compound; symmetry; theory; remark; result
Au₂ZnGa₃; P4̄m2; r²SCAN; -; "calculated density 9.938 g/cm3; average nearest-neighbour interatomic distance 2.629 Å"
a-Ge-Pb-O (cation ratio Ge:Pb = 61:39); -; r2SCAN+rVV10; a learned potential made the glass; "mass density (ρ) 5.824 g/cm3; Young's modulus of elasticity 38.648 GPa; average coordination number of the cations 4.494; mean bond length 2.090 Å; per-atom formation energy -1.639 eV atom⁻¹"
LiNiRuO₄; Imma; r2SCAN+U; -; "calculated density 5.15 g/cm3; energy above the convex hull of competing phases 15 meV atom⁻¹; total DOS at the Fermi energy 0.07 per eV per atom"
Sc₆Mg₂O; Fm3̄m; GGA-PBEsol; -; "calculated density 3.04 g/cm3; energy above the convex hull of competing phases 45 meV atom⁻¹; total DOS at the Fermi energy 1.07 per eV per atom"
Ge₂SnS₂Se; P3m1; GGA-PBEsol; -; "calculated density 5.211 g/cm3; average nearest-neighbour interatomic distance 2.665 Å; a 3.900 Å; unit-cell edge length c 9.847 Å; average distance from the Ge site to its 6 nearest neighbors 2.736 Å"
Nd₂Os₂Ga; Immm; r²SCAN; -; "calculated density 11.17 g/cm3; energy above the convex hull of competing phases 69 meV atom⁻¹; total DOS at the Fermi energy 0.82 per eV per atom"
amorphous germanium-selenium-sulfur (29 at.% Ge, 46 at.% Se and 25 at.% S); -; r2SCAN+rVV10; a learned potential made the glass; mass density (ρ) 3.60 g/cm3
ZnWF₆; R3̄; r2SCAN+U; elastically unstable; calculated density 5.71 g/cm3
HfCrSn2; Cmmm; r²SCAN; -; "calculated density 9.49 g/cm3; energy above the convex hull of competing phases 142 meV atom⁻¹; energy of cohesion 4.15 eV atom⁻¹; total DOS at the Fermi energy 0.39 per eV per atom"
amorphous W60Zr26Ta14; -; r²SCAN; a learned potential made the glass; mass density (ρ) 14.4 g/cm3
zirconium-titanium-boron amorphous alloy (63 at.% Zr, 17 at.% Ti and 20 at.% B); -; r²SCAN; a learned potential made the glass; "mass density (ρ) 6.015 g/cm3; average coordination number 11.81; mean bond length 2.966 Å; per-atom formation energy -0.095 eV atom⁻¹"
amorphous Sb10Te83Se7; -; r2SCAN+rVV10; a learned potential made the glass; "mass density (ρ) 5.729 g/cm3; Young's modulus of elasticity 19.621 GPa; average coordination number 2.383; mean bond length 2.844 Å; per-atom formation energy 0.083 eV atom⁻¹"